According to r2SCAN, NbNi3Au2 (No. 65) has a R at λ = 450 nm of 65 %, a R at λ = 550 nm of 62 %, a R at λ = 633 nm of 61 % and a R at λ = 650 nm of 61 %.
At the r2SCAN level, Y2PtIn (P4/mmm) shows a R at λ = 450 nm of 47 %, a R at λ = 550 nm of 49 %, a R at λ = 633 nm of 52 % and a R at λ = 650 nm of 52 %.
According to r2SCAN, Y2PtGa (No. 123) has a R at λ = 450 nm of 45 %, a R at λ = 550 nm of 47 %, a R at λ = 633 nm of 52 % and a R at λ = 650 nm of 52 %.
At the r2SCAN level, LiCu2O3 (No. 59) shows a R at λ = 450 nm of 41 %, a R at λ = 550 nm of 38 %, a R at λ = 633 nm of 35 % and a R at λ = 650 nm of 35 %.
At the r2SCAN level, Pd6CuAg (No. 123) shows a R at λ = 450 nm of 62 %, a R at λ = 550 nm of 65 %, a R at λ = 633 nm of 68 % and a R at λ = 650 nm of 69 %.
At the r2SCAN level, CaAuAl4 (Cmcm) shows a R at λ = 450 nm of 64 %, a R at λ = 550 nm of 62 %, a R at λ = 633 nm of 61 % and a R at λ = 650 nm of 61 %.
According to r2SCAN, La2Pt3SnGe4 (No. 115) has a R at λ = 450 nm of 49 %, a R at λ = 550 nm of 51 %, a R at λ = 633 nm of 53 % and a R at λ = 650 nm of 52 %.
According to r2SCAN, Y4Ni3Pd (No. 6) has a R at λ = 450 nm of 55 %, a R at λ = 550 nm of 56 %, a R at λ = 633 nm of 57 % and a R at λ = 650 nm of 57 %.
At the r2SCAN level, Y2Cu6Ga (No. 164) shows a R at λ = 450 nm of 53 %, a R at λ = 550 nm of 66 %, a R at λ = 633 nm of 73 % and a R at λ = 650 nm of 74 %.
According to r2SCAN, Sc2MgPd2Zn2 (No. 12) has a R at λ = 450 nm of 46 %, a R at λ = 550 nm of 55 %, a R at λ = 633 nm of 60 % and a R at λ = 650 nm of 61 %.
At the r2SCAN level, WMo2Cr (No. 216) shows a R at λ = 450 nm of 61 %, a R at λ = 550 nm of 59 %, a R at λ = 633 nm of 58 % and a R at λ = 650 nm of 58 %.
According to r²SCAN+rVV10, BaSrNiCu (No. 160) has a R at λ = 450 nm of 48 %, a R at λ = 550 nm of 51 %, a R at λ = 633 nm of 47 % and a R at λ = 650 nm of 45 %.